ThSi2-type YSi2 (space group I4_1/amd) by r2SCAN-L → unit-cell volume (12 atoms) 228.7 Å³
Ga1 In3 Se2 Y4 (space group Pm) by DFT-PBEsol → volume of the unit cell 239.8 Å³, number of formula units Z 1, volume per atom 23.98 Å³
gamma-MoC (space group P-6m2) by DFT-PBEsol → unit cell volume (2 atoms) 20.28 Å³
B4 Ho1 Ni1 (space group I4/mmm) by DFT-r2SCAN → cell volume V 474.2 Å³, number of formula units Z 8
C8H6N2S3 (space group P2_1/c) by r2SCAN+rVV10 → unit-cell volume 884.6 Å³, number of atoms in the cell 76
K3Na3CuBr8 (space group C2/m) by r2SCAN+U+rVV10 → volume of the conventional unit cell (30 atoms) 917.7 Å³, volume per atom 30.59 Å³
Hf1 O4 Zr1 (space group Cmmm) by PET-MAD-S 1.6 (machine-learned potential) → volume of the conventional unit cell 152.4 Å³, number of atoms in the cell 12
Ni1 Si2 Zr1 (space group Pmc2_1) by DFT-PBEsol → cell volume (Z = 2) 117.7 Å³